Mn3Ge (0001) in #194, film 8.2 angstroms in thickness | PBEsol (remark: doubtful) | magnetization M 1.24 μB per atom
ScSi in #59 | r2SCAN | magnetization M 0.00 μB per atom
Sn7TiMg8N16 in #166 | r2SCAN | magnetization M 0.00 μB per atom
ZnDyCsSe3 in #63 | r2SCAN (remark: 4f moments left out) | magnetization M 0.00 μB per atom